Within r²SCAN+U, Li2CoSiO4 (space group Pna21) (at 600 K) is found to have a median free path (heat carriers) of 31 nm, a median speed (heat carriers) of 3.5 km/s and a median lifetime (heat carriers) of 8.0 ps.
LaMg₂Sb₂ (space group #164) was studied in r²SCAN+rVV10, where its states at the Fermi level equals 0.40 per eV per atom.
Li₂Cu₂HfTe₄ (space group #12) was studied in r²SCAN+rVV10, where its wavelength (dip in reflectance) equals 420 nm and its reflectance (dip in reflectance) equals 28 %.
NaGdIn2Br6 (space group C2) was studied in r²SCAN+rVV10, where its magnetisation equals 0.23 T.
The (01-15) surface of BP (space group R3m) was studied in r²SCAN+rVV10 (remark: may be polar), where its surface energy equals 2.58 J/m².
Within DFT-r2SCAN, LaYPd₄Ga₂ (space group #26) is found to have a field gradient Vzz (La) of -5.76 ×10²¹ V/m², a field gradient's asymmetry (La) of 0.19, a quadrupole coupling size (La) of 28.7 MHz, a highest NQR line (La) of 6.13 MHz, a field gradient Vzz (Y) of -4.23 ×10²¹ V/m² and a field gradient's asymmetry (Y) of 0.61.
Within HSE06, on the structure from r²SCAN+rVV10, Ruddlesden-Popper Ba2ZrO4 (space group I4/mmm) is found to have an electronic permittivity in HSE06 of 3.95.
Within DFT-r2SCAN, Sc₃Zn₂Si₄ (space group #12) is found to have a formation energy of -0.54 eV per atom.
ScSbSe₃ (space group #160) was studied in r²SCAN+rVV10, where its electron effective mass equals 0.88 electron masses.
Pb₃SI₃Br (space group #11) was studied in r²SCAN with spin–orbit coupling, where its r2SCAN gap with the coupling equals 1.80 eV.
Within HSE06 with spin–orbit coupling, free carriers (electrons) in AgAlTeS (space group #9) is found to have a Seebeck coefficient at 600 K (doping 1e+18 per cm³) of -369 μV/K, a Seebeck coefficient at 600 K (doping 1e+19 per cm³) of -183 μV/K and a Seebeck coefficient at 600 K (doping 1e+20 per cm³) of -62 μV/K.
Sc₃FeC₃ (space group #63) was studied in DFT-r2SCAN, where its electrons per atom (filled shells, Sc 3d) equals 1.8, its electrons per atom (filled shells, Fe 3d) equals 6.6, its band centre from the Fermi level (filled shells, Fe 3d) equals -3.26 eV, its electrons per atom (filled shells, C 2p) equals 3.4 and its band centre from the Fermi level (filled shells, C 2p) equals -2.90 eV.
Within r²SCAN with HSE06 band edges, a Li substitutional on Mg in HP-clinoenstatite MgSiO₃ (Wyck. 4e, frac. coords 0 0.73 0.25, defect's lowest-energy growth limit) (remark: further charges may be stable) is found to have a formation energy with Fermi level at valence band top (charge 0) of 1.42 eV and a formation energy with Fermi level at valence band top (charge -1) of 3.25 eV.
Within DFT-PBEsol, SrNiSi (space group P4/nmm) (+0.5% biaxial strain in the (001) plane) is found to have a volume of 22.5 Å³ per atom.
Sn5Si10C (space group P3m1) was studied in HSEsol, where its density of states within about 0.4 eV of the Fermi level equals 0.110 states/eV per atom.
Lu5Se4P (space group I4/mmm) was studied in DFT-PBEsol, where its formation energy equals -1.66 eV per atom.